DFT results

Compound & Space group & Functional & Remark & Result \\
\hline
Sn4SiS4Se6 & P3m1 & PET-OMat-S+D3(BJ) (machine-learned potential) & - & cell volume V 353.3 Å³; number of formula units Z 1; volume per atom 23.55 Å³ \\
SnCaSe$_3$ & Pnma & r²SCAN & - & cell volume V 519.4 Å³; number of formula units Z 4 \\
ZnCaAs & C2/m & OFR2 & - & cell volume V 264.9 Å³; number of atoms in the cell 12 \\
Cr$_2$HF & P$\bar{4}$m2 & MACE-MPA-0 (machine-learned potential) & not the ground state; doubtful: it relaxed to a cell whose proportions differ from the given one's by over 8% & cell volume V 70.74 Å³; number of atoms in the cell 4 \\
CeGeO4 & I41/amd & r²SCAN+rVV10 & - & cell volume V (Z = 4) 323.3 Å³ \\
Bi$_4$S$_3$Te$_3$ & C2/m & PBE+D3(BJ) & - & cell volume V 606.8 Å³; number of formula units Z 2 \\
Co5Ni3Pt2 & Amm2 & r²SCAN & - & cell volume V 235.4 Å³; number of formula units Z 2 \\
Pt$_2$FeMn & I$\bar{4}$m2 & GGA-PBE & not the ground state & cell volume V (Z = 2) 115.8 Å³ \\
GdSiO & C2/m & HSE & - & cell volume V (Z = 4) 213.6 Å³; volume per atom 17.80 Å³ \\
Ti$_8$Pb$_8$O$_{23}$ & Pm & r²SCAN+U & - & cell volume V 520.3 Å³; number of atoms in the cell 39 \\
In$_4$PdCa & Cmcm & r²SCAN & - & cell volume V 566.2 Å³; number of atoms in the cell 24; volume per atom 23.59 Å³ \\
PdZrSi & Pnma & r²SCAN & - & cell volume V (Z = 4) 196.9 Å³ \\
OsLiF$_6$ & R$\bar{3}$ & r²SCAN & - & cell volume V (hexagonal axes, 24 atoms) 300.5 Å³ \\
BaAgO2 & P4/mmm & GGA-PBEsol & - & cell volume V 65.10 Å³; number of atoms in the cell 4 \\
zinc-blende InSb & F-43m & r²SCAN-L & - & cell volume V (Z = 4) 283.3 Å³ \\
In$_3$PAsSb & P3m1 & GGA-PBEsol & - & cell volume V 175.9 Å³; number of atoms in the cell 6 \\